Calculated properties

formula	space group	functional	result
Zr2Ga	P-62m	r2SCAN	Zr 4d partial density of states at the Fermi level per eV per Zr atom 0.79; Ga 4s partial density of states at the Fermi level per eV per Ga atom 0.023; Ga 4p partial density of states at the Fermi level per eV per Ga atom 0.25
DyFe2B2	I4/mmm	r2SCAN	Dy 5d partial density of states at the Fermi level per eV per Dy atom 0.27; Fe 3d partial density of states at the Fermi level per eV per Fe atom 0.48; B 2p partial density of states at the Fermi level per eV per B atom 0.15
Y2Mn4Co3C3	C2/c	r2SCAN	Y 4d partial density of states at the Fermi level per eV per Y atom 0.20; Mn 3d partial density of states at the Fermi level per eV per Mn atom 0.35; Co 3d partial density of states at the Fermi level per eV per Co atom 0.72; C 2p partial density of states at the Fermi level per eV per C atom 0.098
W2Mn3Si	P63/mmc	r2SCAN	W 5d partial density of states at the Fermi level per eV per W atom 0.46; Mn 3d partial density of states at the Fermi level per eV per Mn atom 0.50; Si 3p partial density of states at the Fermi level per eV per Si atom 0.064